Computed values

crystal; symmetry; functional; B_0 [GPa]
VPd5Ag2; I4/mmm; r²SCAN; 157
C6H17GeN3S3; P-1; r2SCAN+rVV10; 16